With DFT-r2SCAN, we obtain for ordered K0.5Na0.5ReO4 [#12] a formation energy of -1.97 eV/atom. Calculations on TiTaSi2 [#31] with LAK (remark: doubtful: it includes the strain energy of another functional's geometry) yield a formation energy of -0.56 eV/atom. With DFT-r2SCAN, we obtain for Rh4Fe3Cr2 [#12] a formation energy of -0.04 eV/atom. Calculations on SrPbTeO6 [P-31c] with DFT-r2SCAN yield a formation energy of -1.65 eV/atom. Calculations on TlIn2RbSe4 [#187] with DFT-PBEsol yield a formation energy of -0.66 eV/atom. Calculations on Ni2NbSi2 [#139] with DFT-PBEsol yield a formation energy of -0.66 eV/atom. Calculations on Al6Mn7B28 [#175] with DFT-r2SCAN yield a formation energy of -0.16 eV/atom. With DFT-r2SCAN, we obtain for Ag3InGeO5 [P-1] a formation energy of -1.02 eV/atom. Calculations on Co3Nd2Ge5 [#72] with DFT-r2SCAN yield a formation energy of -0.53 eV/atom. Calculations on Zn4Cu3Ni2 [#12] with DFT-r2SCAN yield a formation energy of -0.14 eV/atom. With DFT-r2SCAN, we obtain for GaAgNaBO4 [#82] a formation energy of -1.87 eV/atom. With rev-vdW-DF2, we obtain for Ga2Al2AsBi3 [#156] (remark: doubtful: it includes the strain energy of another functional's geometry) a formation energy of 0.03 eV/atom.